Computed values

K$_2$AuAgO$_4$ (potassium gold silver oxide) (Amm2)
functional: DFT-PBEsol
arithmetic mean of the Voigt and Reuss shear moduli: 15.45 GPa
modulus of elasticity (Hill average): 40.10 GPa
Poisson's ratio (Hill): 0.297
polycrystalline P-wave velocity: 3.311 km/s
v$_t$ (polycrystal): 1.778 km/s

intermetallic MgZrRuRh (P4mm)
functional: PET-OMat-S (machine-learned potential)
arithmetic mean of the Voigt and Reuss shear moduli: 65.06 GPa
modulus of elasticity (Hill average): 168.5 GPa
C$_{11}$: 244.7 GPa
C$_{12}$: 102.2 GPa
C$_{13}$: 77.02 GPa
C$_{33}$: 234.5 GPa

intermetallic Ti$_4$Co$_3$Cu (Pmmm)
functional: EAM (force field)
arithmetic mean of the Voigt and Reuss shear moduli: 30.62 GPa
modulus of elasticity (Hill average): 84.94 GPa
Poisson's ratio (Hill): 0.387
polycrystalline P-wave velocity: 5.149 km/s
v$_t$ (polycrystal): 2.211 km/s
elastic-constant Debye temperature T$_D$: 306.4 K

Ti$_2$NbMoN$_4$ (titanium niobium molybdenum nitride) (P-6m2)
functional: PET-OMAD-S (machine-learned potential)
arithmetic mean of the Voigt and Reuss shear moduli: 174.8 GPa
modulus of elasticity (Hill average): 437.4 GPa
C$_{11}$: 502.4 GPa
C$_{12}$: 145.1 GPa
C$_{13}$: 189.2 GPa
C$_{33}$: 605.6 GPa